Calculated properties

LiMg4RhF12 (I4_1md), (116)-oriented surface; r2SCAN (remark: may be polar); E_surf 0.9 J m⁻²
h-BN (P63/mmc), Be on B's site next to a vacancy of B; PBE0 (remark: Be_B–v_B(0) can rearrange into a lower defect; Be_B–v_B(0) has rearranged away from the named sites; Be_B–v_B can rearrange into a lower defect; v_B can rearrange into a lower defect); binding energy of the complex (positive means attraction) for Be_B⁰ + V_B⁰ → (Be_B-V_B)⁰ 2.37 eV
Pt5Se6Te4 (P-1), arsenic incorporated on the selenium sublattice (site 2 of 3), sublattice concentration 1/12; rev-vdW-DF2 (remark: doubtful: it includes the strain energy of another functional's geometry); energy of substitution 0.1 eV
Ba8Te4Se3S (R-3m), temp. 600 K; r2SCAN+rVV10; third-order force as a percentage of the second-order force for classical thermal displacements 28; 4ph percentage of the scattering rate of heat-carrying modes 16
Al2CrN3 (Cmc2_1); PBEsol; cell volume per atom 11 Å^3/atom
SnSe (I4/mmm); r2SCAN; theoretical E_g 0.0 eV; vs experiment: SnSe (orthorhombic, Pnma): band gap 0.9 eV
ScIn2AlN4 (R3m); HSE06; theoretical E_g^dir 2.767 eV
In3GaN4 (Cm), temp. 300 K; r2SCAN; third-order force as a percentage of the second-order force for classical thermal displacements 17; 4ph percentage of the scattering rate of heat-carrying modes 6; coherence contribution to lattice thermal conductivity in percent 0.00